Q: What does PBEsol+DMFT give for a sheet of HfTi2VSe8 (P2/m) (1 layer)?
A: The Sommerfeld coefficient γ is 72.71 mJ/(mol K²).

Task: estimate the r2SCAN meta-GGA result for CaGa2Se2S2 (No. 66).
Answer: heat capacity at constant volume (50 K) 52.5 J/(mol K), heat capacity at constant volume (100 K) 105.7 J/(mol K), heat capacity at constant volume (200 K) 148.4 J/(mol K), heat capacity at constant volume (298 K) 161.7 J/(mol K), heat capacity at constant volume (600 K) 171.5 J/(mol K) and heat capacity at constant volume (1000 K) 173.6 J/(mol K)

Q: What does harmonic phonons (r²SCAN+U, with PBEsol+U's Born charges) give for Zn3Ni13O16 (No. 229)?
A: The first phononic bandgap edge ratio f_upper/f_lower from r2SCAN+U (1 when there is no gap) is 1, the r2SCAN+U ZPE is 58.5 meV/atom, the r2SCAN+U vibrational entropy S_vib at 298 K is 618 J/(mol K) and the vibrational heat capacity C_v at 298 K from r2SCAN+U harmonic phonons is 650 J/(mol K).

Task: estimate the r2SCAN meta-GGA result for Ca2Pt2As (No. 71).
Answer: energy above the convex hull 79 meV/atom, cohesive energy per atom 4.75 eV per atom, total density of states (TDOS) at E_F 0.16 per eV per atom, Sommerfeld parameter γ from the bare DOS at E_F 1.85 mJ/(mol K²), crystallographic density D_x 8.69 g cm⁻³ and formation enthalpy with spin-orbit coupling -1.039 eV per atom

Task: estimate the PBEsol+DMFT result for Ti3SnC (No. 221).
Answer: Sommerfeld coefficient γ 13.005 mJ/(mol K²)

Task: estimate the r2SCAN meta-GGA result for Co2Ga (Pnma).
Answer: energy above the convex hull 62 meV/atom, cohesive energy per atom 4.16 eV per atom, total density of states (TDOS) at E_F 0.36 per eV per atom, Sommerfeld parameter γ from the bare DOS at E_F 2.55 mJ/(mol K²) and crystallographic density D_x 8.71 g cm⁻³

Task: estimate the r2SCAN meta-GGA result for Sr3Pd3Sb (Cmcm).
Answer: energy above the convex hull 121 meV/atom, cohesive energy per atom 3.64 eV per atom, total density of states (TDOS) at E_F 0.62 per eV per atom, Sommerfeld parameter γ from the bare DOS at E_F 10.22 mJ/(mol K²), crystallographic density D_x 6.39 g cm⁻³ and formation enthalpy with spin-orbit coupling -0.750 eV per atom

Task: estimate the r2SCAN meta-GGA result for Mg2Zr2C (R-3m).
Answer: energy above the convex hull 2 meV/atom, cohesive energy per atom 4.93 eV per atom, total density of states (TDOS) at E_F 0.41 per eV per atom, Sommerfeld parameter γ from the bare DOS at E_F 4.85 mJ/(mol K²) and crystallographic density D_x 4.06 g cm⁻³

Task: estimate the r2SCAN meta-GGA result for Ti4GeN3 (P63/mmc).
Answer: S_vib(50 K) 5.6 J/(mol K), S_vib(100 K) 28.0 J/(mol K), S_vib(200 K) 89.6 J/(mol K), S_vib(298 K) 144.8 J/(mol K), S_vib(600 K) 265.6 J/(mol K) and S_vib(1000 K) 363.2 J/(mol K)

Q: What does PBEsol+DMFT give for Co2Cu2Ni (No. 1)?
A: The Sommerfeld coefficient γ is 119.80 mJ/(mol K²).

Task: estimate the r2SCAN meta-GGA result for Ba2CaAsO6 (Fm-3m).
Answer: energy above the convex hull 111 meV/atom, cohesive energy per atom 5.09 eV per atom, total density of states (TDOS) at E_F 0.52 per eV per atom, Sommerfeld parameter γ from the bare DOS at E_F 12.4 mJ/(mol K²) and crystallographic density D_x 5.75 g cm⁻³

Task: estimate the r²SCAN+rVV10 result for BaCdS2 (Pnma).
Answer: S_vib(50 K) 26.4 J/(mol K), S_vib(100 K) 63.6 J/(mol K), S_vib(200 K) 119.2 J/(mol K), S_vib(298 K) 155.6 J/(mol K), S_vib(600 K) 223.6 J/(mol K) and S_vib(1000 K) 274.0 J/(mol K)